Simulation summary

formula  space group  method  result
O6OsPtRb  Imma  DFT (r2SCAN)  bulk resistivity times mean free path along the axis where the product is largest 53.1 ×10⁻¹⁶ Ω m²; spin polarization of the current -21 %
aluminum(III) oxide (Al2O3)  Pbca  DFT (r2SCAN)  average QTAIM atomic volume of Al 3.2 Å^3; average QTAIM atomic volume of O 11.9 Å^3